Calculated properties

Ni3P(110) with a hexagonal C(0001) overlayer / r2SCAN+rVV10 / work of separation: 0.51 J/m² / shortest distance across: 3.03 Å / contact potential: -0.45 eV
BaTe(100) with an Y2MoO6(100) overlayer / r2SCAN+rVV10 / work of separation: 0.801 J/m² / shortest distance across: 2.57 Å / interface dipole: 0.348 eV
BaSb2O6(10-11) with a CdZnTe2(100) [zincblende (110)] overlayer / r2SCAN+rVV10 / work of separation: 0.39 J/m² / shortest distance across: 2.26 Å / interface dipole: 0.13 eV
Bi2Te2Se(0001) with a Pd2Si(0001) overlayer / r2SCAN+rVV10 (remark: this method failed a lab check: work of separation) / work of separation: 0.87 J/m²
P-4m2 Ga2AsP(001) [zincblende (100)] on Pnma SrSnO3(010), fit 3 / r2SCAN+rVV10 / work of separation: 1.69 J/m² / shortest distance across: 1.83 Å / interface dipole: -0.250 eV
F-43m BeS(110) on Pnnm RuAs2(001), fit 3 / r2SCAN+rVV10 / work of separation: 0.778 J/m² / shortest distance across: 2.20 Å / interface dipole: -0.0176 eV
MnTiO3(10-14) with a Sn(101) overlayer / r2SCAN+rVV10 (remark: this method failed a lab check: work of separation) / work of separation: 0.700 J/m²
Au(001)/MgAl2O4(001) interface / r2SCAN+rVV10 (remark: this method failed a lab check: a work of adhesion's change between two substrates) / work of separation: 0.75 J/m² / work of adhesion (at most twice the metal's surface energy): 0.75 J/m² / contact angle: 118 degrees
GeS(100) with an Au(111) overlayer / r2SCAN+rVV10 (remark: this method failed a lab check: work of separation) / work of separation: 0.838 J/m²
ScNiSb(110) with a LaYO3(001) overlayer / r2SCAN+rVV10 / work of separation: 2.13 J/m² / shortest distance across: 1.95 Å / interface dipole: -1.25 eV
Im-3m Nb(110) on C2/c YNbO4(010) / r2SCAN+rVV10 (remark: this method failed a lab check: work of separation) / work of separation: 1.88 J/m²
IrP3(100) with a WC(10-10) overlayer / r2SCAN+rVV10 (remark: this method failed a lab check: work of separation) / work of separation: 3.01 J/m²
BaWO4(001) with a NiSb2(110) overlayer / r2SCAN+rVV10 (remark: this method failed a lab check: work of separation) / work of separation: 0.432 J/m²
BaO(100) with a Gd2BiO2(001) overlayer, coincidence cell 2 / r2SCAN+rVV10 (remark: this method failed a lab check: work of separation) / work of separation: 0.590 J/m²
Ca5P3O12F(10-11) with an InBO3(10-11) overlayer / r2SCAN+rVV10 / work of separation: 1.07 J/m² / shortest distance across: 2.12 Å / interface dipole: 0.62 eV
Pm-3n V3Sn(100) on P63/mmc Zr(10-10) / r2SCAN+rVV10 / work of separation: 3.93 J/m² / shortest distance across: 2.59 Å / contact potential: -0.14 eV
BaMoO4(101) with a SrZnO2(001) overlayer / r2SCAN+rVV10 / work of separation: 0.83 J/m² / shortest distance across: 2.55 Å / interface dipole: 1.91 eV
Ba3V2O8(01-12) with a CuGaSe2(110) overlayer / r2SCAN+rVV10 / work of separation: 0.83 J/m² / shortest distance across: 1.90 Å / interface dipole: 2.11 eV
NaMgF3(010) with a LuMg(110) overlayer / r2SCAN+rVV10 (remark: this method failed a lab check: work of separation) / work of separation: 0.898 J/m²
Bi4Si3O12(100) with an In(001) overlayer / r2SCAN+rVV10 (remark: this method failed a lab check: work of separation) / work of separation: 0.812 J/m²
NaHF2(11-20) with a GdTaO4(001) overlayer / r2SCAN+rVV10 / work of separation: 0.79 J/m² / shortest distance across: 2.32 Å / interface dipole: 1.02 eV
Fd-3m Ca2Ta2O7(100) on Fm-3m CaTe(100) / r2SCAN+rVV10 / work of separation: 0.730 J/m² / shortest distance across: 2.15 Å / interface dipole: 0.616 eV
F-43m ZnSe(110) on Pnnm InS(010) / r2SCAN+rVV10 / work of separation: 0.769 J/m² / shortest distance across: 2.26 Å / interface dipole: -0.996 eV
NaRhO2(0001) with an AlTi4N3(0001) overlayer / r2SCAN+rVV10 (remark: this method failed a lab check: work of separation) / work of separation: 0.93 J/m²
LaRu2(100) with a ScS(100) overlayer / r2SCAN+rVV10 / work of separation: 2.13 J/m² / shortest distance across: 2.45 Å / contact potential: -1.01 eV
ScAl3N4(010) [wurtzite (11-20)] with a SiGe(110) overlayer / r2SCAN+rVV10 / work of separation: 1.81 J/m² / shortest distance across: 1.77 Å / interface dipole: 1.94 eV
Fm-3m ZrC(100) on P63/mmc K3Sb(0001) / r2SCAN+rVV10 (remark: this method failed a lab check: work of separation) / work of separation: 0.40 J/m²
P21/m Zn3Mo2O9(101) on Pnnm PtO2(110), fit 2 / r2SCAN+rVV10 / work of separation: 1.42 J/m² / shortest distance across: 1.90 Å / interface dipole: -0.850 eV
BeS(100) with a SrF2(111) overlayer, coincidence cell 3 / r2SCAN+rVV10 / work of separation: 0.968 J/m² / shortest distance across: 1.54 Å / interface dipole: -1.83 eV
InGaP2(001) [zincblende (100)] with a SrMoO4(001) overlayer / r2SCAN+rVV10 / work of separation: 0.85 J/m² / shortest distance across: 2.06 Å / interface dipole: -1.04 eV
Fm-3m Fe3Si(110) on P4/nmm CuMnAs(001) / r2SCAN+rVV10 / work of separation: 3.65 J/m² / shortest distance across: 2.36 Å / contact potential: 0.181 eV
HfS3(001) with a Ba3MgNb2O9(11-20) overlayer / r2SCAN+rVV10 / work of separation: 0.33 J/m² / shortest distance across: 2.76 Å / interface dipole: -0.10 eV